Computed values

La3AgAl3 in C2/m
functional: DFT (r2SCAN)
elastic constant C44: 33.1 GPa
elastic constant C55: 14.2 GPa
elastic constant C66: 26.6 GPa
elastic constant C15: 21.7 GPa
elastic constant C25: -0.8 GPa
elastic constant C35: 18.8 GPa

orthorhombic Ti₃AuC in Cmcm, #63
functional: DFT (r2SCAN)
electric field gradient (EFG) V_zz at carbon nuclei: 0.30 ×10²¹ V/m²

triclinic C₁₂H₂₂Co₅O₁₄ in P1̄, #2
functional: r2SCAN+rVV10
elastic constant C24: 1.4 GPa
elastic constant C25: 0.6 GPa
elastic constant C26: 1.8 GPa
elastic constant C34: 22.2 GPa
elastic constant C35: -53.6 GPa
elastic constant C36: -7.0 GPa

C4H8N2O2S in P-1
functional: hybrid DFT (HSE06)
calculated band gap E_g: 3.46 eV